AFQMC on the volume (with the RPA's size correction) predicts that CsRb2As (space group Fm-3m) has a V_AFQMC of 38.01 Å^3/atom, an AFQMC volume correction of -2.9 % and a bulk modulus K calculated with AFQMC of 13 GPa.